Simulation summary

formula, space group, system, theory, remark, result
Rb2CoF4, I4/mmm, -, r2SCAN+U, -, ω_max 480 cm⁻¹; highest zone-center longitudinal optical phonon frequency 451 cm⁻¹; average phonon frequency ⟨ω⟩ 195 cm⁻¹; equivalent Debye temperature for the first phonon frequency moment 373 K; largest phonon DOS gap 0 cm⁻¹; vibrational zero-point energy 36.2 meV/atom
Hf-Au-Cu compound Hf₂Au₃Cu, -, "slab model of the (110) surface, about 7 Å thick, with Ag for the outermost Au", HSE, -, computed Eg 0.00 eV
Rb2MgMnCl6, R-3m, -, r2SCAN+U+rVV10, -, largest local spin moment inside an integration sphere 4.47 Bohr magnetons
La-Ag-Al compound La₈Ag₂Al, #12, "(010) surface plane, 7.7 Å film", SevenNet-0 (machine-learned potential), "doubtful: the cells may differ in a second way, such as a distortion that only some of them made, so their differences needn't come from the stated change", surface energy γ 0.41 J/m2
scandium indium bismuth oxide (ScInBiO₂), #107, +1.2% biaxial strain in the (001) plane, LDA, -, computed Eg 0.00 eV
K-Cd-Sn-Bi compound K₂CdSnBi₂, #156, on the lattice of K2PbSnBi2, TASK, -, electronic density of states near the Fermi level (within about 0.2 eV) 0.059 states/eV per atom
La-Rh-Ga compound La₂Rh₂Ga, #64, -, r²SCAN, -, ε2 at 0.5 eV excluding the intraband (Drude) term 61; ε2 at 0.75 eV excluding the intraband (Drude) term 38; ε2 at 1 eV excluding the intraband (Drude) term 26; ε2 at 1.25 eV excluding the intraband (Drude) term 26; ε2 at 1.5 eV excluding the intraband (Drude) term 25; ε2 at 2 eV excluding the intraband (Drude) term 20
cesium actinium plutonium oxide (Cs₂AcPu₂O₇), #1, -, r2SCAN shifted to the HSE06 gap, -, n∞ 2.01; electronic part of the relative permittivity (εel) 4.06; refractive index at 589 nm 2.10; optical anisotropy Δn in the long-wavelength limit 0.182; Δn at 589 nm 0.259; photon energy at which the direct absorption coefficient reaches 1 μm⁻¹ 2.62 eV
NbIr, Pnma, -, HSE, -, electronic density of states near the Fermi level (within about 0.4 eV) 0.559 states/eV per atom
ZnGa2Te3Se, P1, -, r2SCAN+rVV10, without LO-TO splitting, maximum zone-center phonon frequency (no LO-TO splitting) 231 cm⁻¹
Zr-Mo-Al-Ga compound Zr₄Mo₄Al₃Ga, #38, -, HSE, -, V/N 17.9 Å³ per atom
C25H23NS, C2, -, rVV10, -, mass density 1.327 g/cm3; average nearest-neighbor distance 1.154 Å; unit-cell edge length a 17.93 Å; b 6.958 Å; length of lattice vector c 17.23 Å; conventional-cell β 120.6 °